Computed values

tetragonal Au₃Pt (I4/mmm) by r2SCAN → nearest-neighbour Au–Au distance 2.85 Å, Pt–Au nearest-neighbor distance 2.85 Å
rhombohedral Os₄Ru₅Ti₇Sb₄ (R3m) by r2SCAN → bulk modulus 212 GPa
trigonal Au₂PdMg₆ (P3̄m1) by r2SCAN → shear modulus G 25.1 GPa, Young's modulus (Y) 66.9 GPa, Poisson's ratio 0.33, mass per unit volume 6.55 g/cm³, B 66.8 GPa, universal elastic anisotropy index 3.0
HZn2BO4 (P21), neutral B vacancy, 32-atom cell by HSE06 → theoretical energy of the lowest unoccupied state relative to the highest occupied state 2.684 eV, total spin moment m_s of the cell 1 μ_B, largest local spin magnetic moment μ_spin 0.731 μ_B
cubic Au₂ScMg (Fm3̄m) by HSEsol → theoretical energy gap 0.00 eV
hexagonal Al₃MnHf₂ (P6₃/mmc) by r2SCAN → N(E_F) with SOC 0.46 per eV per atom, binding energy per atom relative to free atoms (SOC included) 4.83 eV atom⁻¹
trigonal WMn₂Sr₃O₉(011̄1) surface (P3̄m1), terminated by Sr₃O₃ over Mn₂WO₆ by r2SCAN → work function Φ 1.76 eV
monoclinic Mo₂Ca₃O₇ (Cc) by r2SCAN+U → energy separation to the next valence band of the same spin 0.01 eV
trigonal PbMnTeO₆ (P312), F dopant on an O site (F(O)), x_F = 2.78% by PBEsol (remark: not the ground state; doubtful: the moment doesn't fit the electron count, so bands are partly filled on this k-mesh) → total spin moment m_s of the cell 18.78 μ_B, largest local spin magnetic moment μ_spin 3.146 μ_B
rhombohedral In₄Pt₂RhBa (R3̄m) by r2SCAN → ε′(633 nm) -4.5, imaginary part of the dielectric constant at a wavelength of 633 nm 13
trigonal yttrium oxysulfide by r2SCAN → volume 16.4 A^3/atom
Hf(0001) (P6₃/mmc)/NdSF(001) (P4/nmm) interface by r2SCAN+rVV10 with HSE06 band edges (remark: this method failed a lab check: a barrier's change between two metals on one substrate; 4f levels left out) → n-type Schottky barrier -0.356 eV, p-type Schottky barrier 2.41 eV
K3Mg2SbO6 (C2/m) by r2SCAN+rVV10 → mass per unit volume 4.13 g/cm³, decomposition energy ΔE_d (compound minus competing phases) 3 meV/atom, cohesive energy 4.38 eV atom⁻¹
orthopyroxene manganese metagermanate by AM05 → theoretical energy gap 0.42 eV
Zr2RhB6 (Pbam) by r2SCAN → mass per unit volume 6.61 g/cm³, decomposition energy ΔE_d (compound minus competing phases) 40 meV/atom, cohesive energy 6.76 eV atom⁻¹, DOS at E_F 0.21 per eV per atom
orthorhombic Mn₃V₁₇Si₁₂ (Amm2) by r2SCAN → nearest-neighbour Mn–Mn distance 2.35 Å, nearest-neighbour Si–Si distance 2.35 Å, V–Mn nearest-neighbor distance 2.35 Å, Mn–Si nearest-neighbor distance 2.42 Å, V–Si nearest-neighbor distance 2.45 Å